Computed values

a PtSeTe/molybdenum diselenide van der Waals heterostructure was studied in r2SCAN+rVV10, where its binding energy per unit area equals 15.9 meV/Å^2, its d_int equals 3.66 Å and its interface dipole Δ equals -0.0648 eV.
a PtTeS/bismuth oxyiodide van der Waals heterostructure was studied in r2SCAN+rVV10, where its binding energy per unit area equals 13.3 meV/Å^2, its d_int equals 3.48 Å and its interface dipole Δ equals 0.218 eV.
a CaFI/WSTe van der Waals heterostructure was studied in r2SCAN+rVV10, where its binding energy per unit area equals 12.9 meV/Å^2, its d_int equals 3.94 Å and its interface dipole Δ equals -0.0488 eV.
a MoSeTe/WTeS van der Waals heterostructure was studied in r2SCAN+rVV10, where its binding energy per unit area equals 18.0 meV/Å^2, its d_int equals 3.62 Å and its interface dipole Δ equals -0.140 eV.
Within r2SCAN+rVV10, an In2Se3-tet/cadmium iodide van der Waals heterostructure is found to have a binding energy per unit area of 10.27 meV/Å^2, a d_int of 3.719 Å and an interface dipole Δ of 0.038 eV.
Within r2SCAN+rVV10, a molybdenum trioxide/WSi2N4 van der Waals heterostructure (remark: unreliable, as it has next to no gap) is found to have a binding energy per unit area of 19.2 meV/Å^2 and a d_int of 2.85 Å.
a phosphorene/SiH van der Waals heterostructure was studied in r2SCAN+rVV10, where its binding energy per unit area equals 10.32 meV/Å^2, its d_int equals 2.70 Å and its interface dipole Δ equals 0.029 eV.
a phosphorene/platinum ditelluride van der Waals heterostructure was studied in r2SCAN+rVV10, where its binding energy per unit area equals 19.3 meV/Å^2, its d_int equals 3.51 Å and its interface dipole Δ equals 0.125 eV.
Within r2SCAN+rVV10, a zirconium diselenide/MoSTe van der Waals heterostructure (remark: unreliable, as it has next to no gap) is found to have a binding energy per unit area of 16.5 meV/Å^2 and a d_int of 3.66 Å.
a Bi2Te2S/molybdenum trioxide van der Waals heterostructure was studied in r2SCAN+rVV10 (remark: unreliable, as it has next to no gap), where its binding energy per unit area equals 12.1 meV/Å^2 and its d_int equals 3.11 Å.
Within r2SCAN+rVV10, SiH on MoS2 is found to have a binding energy per unit area of 9.93 meV/Å^2, a d_int of 2.677 Å and an interface dipole Δ of -0.033 eV.